Calculated properties

Task: estimate the N12 result for Sn$_{3}$CoY$_{2}$ (space group Cm).
Answer: formation energy -0.6 eV per atom

Task: estimate the r2SCAN + SOC result for Co$_{7}$Sc$_{2}$ (space group C2/m).
Answer: spin magnetisation 1.04 T

Task: estimate the r²SCAN result for RhHf$_{3}$Ge$_{3}$ (space group C2/m).
Answer: calculated band gap 0.0 eV

Task: estimate the HSE result for mobile electrons in NaErPO$_{4}$F (space group C2/m).
Answer: Seebeck coefficient at 300 K (doping 1e+18 per cm³) -404 μV/K, Seebeck coefficient at 300 K (doping 1e+19 per cm³) -212 μV/K and Seebeck coefficient at 300 K (doping 1e+20 per cm³) -67 μV/K

Task: estimate the r2SCAN and r2SCAN+rVV10 result for BiAgY$_{4}$S$_{8}$ (space group R3m).
Answer: largest Pockels coefficient 3.74 pm/V, largest n3r 57.4 pm/V and largest n3r over the permittivity along the field 3.89 pm/V

Q: What does r2SCAN+rVV10 give for MgY$_{6}$Se$_{8}$ (space group Fm$\bar{3}$m)?
A: The interband ε2 (3 eV) is 0.34 and the interband ε2 (5 eV) is 7.9.

Q: What does r²SCAN give for the neutral V$_{\mathrm{N}}$ defect (site 1 of 3) in ZrHf$_{5}$C$_{3}$N$_{3}$ (space group P3m1) (vs. pure elements, 36 atoms/cell) (remark: doubtful)?
A: The formation energy is 3.5 eV.

Task: estimate the r2SCAN with HSE06's shift result for amorphous In59Sn41 oxide (remark: a learned potential made the glass).
Answer: refractive index at 633 nm 2.112